- tetragonal Rh2NiPtPb8 (P422): PET-OMat-S (machine-learned potential) conventional cell volume 278.0 Å³, number of atoms in the cell 12, volume per atom 23.16 Å³
- FeNi6 (C2/m): DFT-PBE conventional cell volume (14 atoms) 153.9 Å³
- tetragonal LiOH (P4/nmm): PET-OMat (a learned potential that was trained on PBE), at its own relaxed structure and not DFT's conventional cell volume (6 atoms) 56.94 Å³, volume per atom 9.490 Å³
- zinc-blende InSb (F-43m): DFT-PBEsol conventional cell volume 277.2 Å³, number of atoms in the cell 8
- Sr2Ga (C2/m): optB86b-vdW conventional cell volume 467.0 Å³, number of atoms in the cell 12
- triclinic Zn8TeSe2S5 (P1): DFT-r2SCAN conventional cell volume 341.8 Å³, number of formula units Z 1, volume per atom 21.36 Å³
- Pb3Sn2Se2Te3 (R3m): DFT-r2SCAN conventional cell volume (hexagonal axes, Z = 3) 949.4 Å³, volume per atom 31.65 Å³
- CdLa2MnO6 (R-3): DFT-HSE06 conventional cell volume (hexagonal axes, Z = 3) 385.8 Å³, volume per atom 12.86 Å³
- Al3InGa2Te6 (Cm): DFT (LDA) conventional cell volume 600.7 Å³, number of formula units Z 2
- tetragonal YTaO4 (P-4m2): r2SCAN+D3(BJ) conventional cell volume (Z = 1) 67.73 Å³
- MnPt3O8 (R-3m): r2SCAN+rVV10 (remark: not the ground state) conventional cell volume (hexagonal axes) 413.0 Å³, number of atoms in the cell 36
- monoclinic MgZn2Cd3O6 (C2): SevenNet-0+D3(BJ) (machine-learned potential) conventional cell volume (Z = 2) 342.0 Å³, volume per atom 14.25 Å³